| Compound | Space group | System | Method | Result | expt. |
|---|---|---|---|---|---|
| orthorhombic LaYO3 | - | - | first-order quasi-harmonic phonons in HSE06 (with r2SCAN's k-mesh correction) | Reuss bulk modulus at 300 K by HSE06 136.8 GPa; mean linear thermal expansion from 300 to 1000 K by HSE06 8.2 10⁻⁶/K; mean linear thermal expansion at 300 K by HSE06 7.2 10⁻⁶/K; mean Grüneisen parameter at 300 K by HSE06 1.32; heat capacity at constant pressure at 300 K by HSE06 106.0 J/(mol K); thermal pressure coefficient at 300 K by HSE06 3.01 MPa/K | LaYO3 (Pnma): linear thermal expansion coefficient 11.1 10⁻⁶/K (doped with 10 mol% Sr, dry air, dilatometry) |
| Ca2Ni7AlP3 | I-4m2 | - | DFT (r2SCAN) | energy above hull 12 meV/atom; cohesive energy 4.64 eV/atom; states at Fermi level 0.48 per eV per atom; unenhanced Sommerfeld coefficient 14.8 mJ/(mol K²); density 5.70 g/cm³ | - |
| Ba2ScGeO6 | No. 225 | - | DFT (r2SCAN) | energy above hull 87 meV/atom; cohesive energy 5.68 eV/atom; states at Fermi level 0.50 per eV per atom; unenhanced Sommerfeld coefficient 11.7 mJ/(mol K²); density 6.16 g/cm³ | - |
| HgZrPd | No. 129 | - | PBEsol+DMFT | electronic heat capacity coefficient γ 3.540 mJ/(mol K²) | - |
| MnCr2S4 | No. 12 | - | DFT (r2SCAN) | isochoric heat capacity (50 K) 24.5 J/(mol K); isochoric heat capacity (100 K) 77.7 J/(mol K); isochoric heat capacity (200 K) 135.8 J/(mol K); isochoric heat capacity (298 K) 155.4 J/(mol K); isochoric heat capacity (600 K) 169.4 J/(mol K); isochoric heat capacity (1000 K) 172.9 J/(mol K) | - |
| ZrSnF6 | P2/c | - | r2SCAN+rVV10 | vibrational entropy (50 K) 18.4 J/(mol K); vibrational entropy (100 K) 58.4 J/(mol K); vibrational entropy (200 K) 140.8 J/(mol K); vibrational entropy (298 K) 204.8 J/(mol K); vibrational entropy (600 K) 332.8 J/(mol K); vibrational entropy (1000 K) 432.0 J/(mol K) | - |
| TiRhAs | No. 216 | - | DFT (r2SCAN) | lowest optical phonon at the zone centre (negative if imaginary) 217.7 cm⁻¹; mean linear thermal expansion coefficient at 300 K 7.060 10⁻⁶/K; mean Grüneisen parameter at 300 K 1.596; heat capacity at constant pressure at 300 K 69.36 J/(mol K); entropy at 298.15 K 83.94 J/(mol K) | - |
| Zr5RuFe4(110) surface | No. 123 | t_film = 4.5 Å | PBEsol+DMFT | electronic heat capacity coefficient γ 64.69 mJ/(mol K²) | - |
| BaCu3Ge2 | No. 12 | - | DFT (r2SCAN) | energy above hull 54 meV/atom; cohesive energy 3.84 eV/atom; states at Fermi level 0.38 per eV per atom; unenhanced Sommerfeld coefficient 5.40 mJ/(mol K²); density 6.88 g/cm³ | - |
| Th2C2Se | No. 15 | - | DFT (r2SCAN) | energy above hull 0.0 meV/atom; cohesive energy 7.04 eV/atom; states at Fermi level 0.31 per eV per atom; unenhanced Sommerfeld coefficient 3.65 mJ/(mol K²); density 9.36 g/cm³; formation energy with spin-orbit coupling -1.103 eV/atom | - |
| Y2Co12As7 | No. 174 | - | DFT (r2SCAN) | energy above hull 62 meV/atom; cohesive energy 4.43 eV/atom; states at Fermi level 0.41 per eV per atom; unenhanced Sommerfeld coefficient 20.4 mJ/(mol K²); density 8.37 g/cm³ | - |
| CrV3S6 | P6322 | - | DFT (r2SCAN) | energy above hull 58 meV/atom; cohesive energy 4.65 eV/atom; states at Fermi level 0.08 per eV per atom; unenhanced Sommerfeld coefficient 1.8 mJ/(mol K²); density 4.05 g/cm³ | - |